When TiNb₂Sn in P4/mmm, no. 123 is calculated with r2SCAN, the ε2^inter(3 eV) is 17 and the ε2^inter(5 eV) is 10.

When O vacancy in Sr2Ta2O7 in Cmcm (site 8f at 0 0.21 0.01) is calculated with DD-RSH-CAM (remark: further charges may be stable; The perfect crystal gains by a distortion that a defect or a carrier set off in another calculation, so it is probably unstable at 0 K, and these numbers are for the undistorted form), the (+2/+1) CTL above the VBM is 4.97 eV and the (+2/+1) CTL below the CBM is 0.80 eV.

We ran r2SCAN on Zr₅Ge₃ in I4/mcm, no. 140 and found that its bulk modulus K is 128 GPa.

When KPb₂ in P6₃/mmc, no. 194 is calculated with r2SCAN, the shortest Pb–Pb distance is 3.33 Å and the NN K–Pb separation is 3.91 Å.

We ran r2SCAN on Sc3Ni4B4C3 in I4/mmm and found that its atomic volume is 10.3 Å³/atom.

When CsK₂Sc(PO₄)₂ in P-3m1, no. 164 is calculated with r2SCAN, the average on-site force constant of Cs is 44 N/m, the average on-site force constant of K is 47 N/m, the average on-site force constant of Sc is 257 N/m, the average on-site force constant of P is 1003 N/m and the average on-site force constant of O is 318 N/m.

When KLiThTe₃ in P2₁/m, no. 11 is calculated with r²SCAN+rVV10, the NN Li–Te separation is 2.77 Å, the NN Th–Te separation is 3.04 Å and the NN K–Te separation is 3.59 Å.

We ran PBEsol on LaYZn2As2O2 in P4mm (1 + 1 superlattice) and found that its E_form is -1.89 eV atom⁻¹.

When SrMgRh in P-62m, no. 189 is calculated with r2SCAN, the partial DOS of Sr 4d states at EF per eV and Sr atom is 0.47 and the partial DOS of Rh 4d states at EF per eV and Rh atom is 0.41.

When C₁₀H₄N₄S₄ in P2₁/c, no. 14 is calculated with r²SCAN+rVV10 shifted to the HSE06 gap, the calculated absorption threshold measured from the band-gap energy is 0.00 eV, the direct absorption onset at α = 10 μm⁻¹ is 2.33 eV, the optical absorption coefficient for vertical transitions at a wavelength of 589 nm is 0.00 per μm and the η_max of an ideal 0.5 μm thick solar cell (direct transitions only) is 17.7 %.

We ran r2SCAN on FeMnNi₃ in Cmcm, no. 63 (under 7.5 GPa pressure) and found that its atomic volume is 11.1 Å³/atom.

We ran r²SCAN+SOC on InAl₄SbP₄ in Cm, no. 8 and found that its E_mix (ref. InAl₄Sb₅ and InAl₄P₅, both Cm) is 38.92 meV/atom.